Computed values

r²SCAN gives orthorhombic YCo₂SiC in Cmcm a cell volume V (Z = 4) of 257.2 Å³ and a volume per atom of 12.86 Å³.
rVV10 gives rhombohedral Sb₂S₂Se in R-3m a unit-cell volume (hexagonal axes, 15 atoms) of 392.6 Å³.
GGA-PBEsol predicts that monoclinic Y₃ScGa₂Se₆ in Cm has a cell volume (24 atoms) of 554.8 Å³ and a volume per atom of 23.12 Å³.
MACE-MPA-0+D3(BJ) (machine-learned potential) gives rhombohedral Sb₄Se₃ in R-3m a volume of the unit cell (hexagonal axes, Z = 3) of 570.2 Å³ and a volume per atom of 27.15 Å³.
MACE-MPA-0 (machine-learned potential) predicts that MgSc2O4 in I4/mmm has a unit cell volume of 154.8 Å³ and a number of atoms in the cell of 14.
r²SCAN gives monoclinic CsMn₃O₆ in Cm a volume of the unit cell of 310.0 Å³, a number of formula units Z of 2 and a volume per atom of 15.50 Å³.
r²SCAN predicts that orthorhombic Zn₂ScTi₂TaO₁₀ in Pmmn has a cell volume of 773.1 Å³, a number of formula units Z of 4 and a volume per atom of 12.08 Å³.
GGA-PBE predicts that orthorhombic ordered NbAs₀.₅P₀.₅ in Imm2 has a unit cell volume of 134.8 Å³ and a number of atoms in the cell of 8.
MACE-MPA-0 (machine-learned potential) gives tetragonal Ga₄TaNb₃O₁₆ in I-42m a unit cell volume of 607.8 Å³ and a number of formula units Z of 2.
PET-OMAD-S (machine-learned potential) predicts that HfMoCN in P3m1 has a unit cell volume of 43.87 Å³ and a number of atoms in the cell of 4.
GGA-PBEsol gives Ba2BiTaO6 in R-3 a unit cell volume (hexagonal axes) of 468.8 Å³ and a number of atoms in the cell of 30.
r2SCAN+D3(BJ) gives orthorhombic Rh₅Cu₂ in Immm a cell volume of 181.9 Å³ and a number of formula units Z of 2.